DFT results

RPBE gives ZrTa (Cmmm) a unit cell volume of 82.43 Å³ and a number of atoms in the cell of 4. GGA-PBEsol predicts that Ir4SiGe3 (No. 6) has a cell volume of 120.7 Å³ and a number of formula units Z of 1. GGA-PBEsol gives MgAl2O4 spinel (Fd-3m) a cell volume of 537.2 Å³, a number of atoms in the cell of 56 and a volume per atom of 9.592 Å³. GGA-PBE predicts that TlDy2SCl5 (No. 15) has a unit-cell volume (Z = 4) of 1001 Å³.